First-principles data

| formula | symmetry | system | theory | result |
|---|---|---|---|---|
| TiAu2 | I4/mmm | - | r2SCAN | lowest Γ-point phonon frequency excluding acoustic modes (imaginary reported as negative) 116.0 cm-1 |
| ZnFe(CO3)2 | P-1 | at 600 K | r2SCAN+U | grain-interior phonon thermal conductivity parallel to a at 100 nm grain size 2.9 W/(m·K); grain-interior phonon thermal conductivity parallel to b at 100 nm grain size 2.9 W/(m·K); intragrain lattice thermal conductivity along c for a grain size of 100 nm 2.5 W/(m·K) |
| orthorhombic praseodymium borate | - | - | r2SCAN, Reuss's bound at 300 K | bulk modulus in the Reuss approximation at T = 300 K from the r2SCAN meta-GGA 110.2 GPa |
| ScZn17Al | R3m | - | r2SCAN | small-sphere absorption in water over the 400–700 nm range 7.7 μm²/μm³; small-sphere absorption in water over the 700–1350 nm range 2.9 μm²/μm³ |
| Pb5S2Se2Te | R3m | - | PBEsol | lowest Γ-point phonon frequency excluding acoustic modes (imaginary reported as negative) 31.00 cm-1 |
| In4Ga | P4/nbm | - | r2SCAN | average volume of indium atoms by Bader partitioning 26.3 Å³; average volume of gallium atoms by Bader partitioning 21.6 Å³ |
| Y3Ni | Pnma | - | r2SCAN | Y 4d orbital occupancy per atom 2.1; mean energy of the filled yttrium 4d states measured from the Fermi level -1.29 eV; Ni 3d orbital occupancy per atom 8.9; mean energy of the filled nickel 3d states measured from the Fermi level -2.04 eV |
| ordered Sn0.2Ge0.7Si0.1 | P1 | - | HSE06 | hole conductivity effective mass (directional harmonic mean) 0.073 m_0; highest Γ-point phonon frequency of the simulation cell 381.8 cm-1; E_mix (ref. Ge9Si and Sn9Si, both I-4) 23.80 meV/atom |
| Hf2IrAg | P4/mmm | - | HISS+SOC | calculated energy gap 0.00 eV |
| Ba2CeCo2O6 | C2/m | - | r2SCAN+U shifted to the HSE06 gap | direct absorption onset at α = 1 μm⁻¹ 2.91 eV; calculated optical absorption onset relative to E_g 0.14 eV; direct absorption onset at α = 10 μm⁻¹ 3.15 eV; coefficient of direct absorption for 589 nm light 0.00 per μm; theoretical maximum power conversion efficiency of a 0.5 μm thick solar cell from direct absorption 5.2 % |
| Zn4MnTe4Se | I-4 | - | r2SCAN+rVV10 and PBEsol+U | highest electromechanical coupling k² in the thickness-shear mode 0.0 %; highest transverse thin-film piezoelectric coefficient e_31,f 0.04 C/m2; maximum energy harvesting figure of merit 0.01 GPa |
| BiCu3O2(SeO3)2I | Pmmn | - | r2SCAN+rVV10 | √⟨u_a²⟩ of Se at 298 K 0.097 Å; √⟨u_b²⟩ of Se at 298 K 0.094 Å; root-mean-square displacement of selenium along the c axis at 298 K 0.088 Å; √⟨u_a²⟩ of I at 298 K 0.118 Å; √⟨u_b²⟩ of I at 298 K 0.116 Å; root-mean-square displacement of iodine along the c axis at 298 K 0.120 Å |
| HfTeSe4 | P2/m | - | LDA | average electron effective mass 0.16 m_0 |
| orthorhombic ZWP | - | - | r2SCAN | m_e* along c 1.2 m_0; m_e* along b 21 m_0; m_e* along a 30 m_0 |
| Hg2Zn2OF6 | Fd-3m | - | r2SCAN | mean phonon frequency ⟨ω⟩ for Hg atoms 85 cm-1; mean phonon frequency ⟨ω⟩ for Zn atoms 201 cm-1; mean phonon frequency ⟨ω⟩ for O atoms 352 cm-1; mean phonon frequency ⟨ω⟩ for F atoms 271 cm-1 |
| Mg3Au2Zn | Cmmm | -1% uniaxial strain along [010] | PBEsol | atomic volume 17.1 Å³/atom |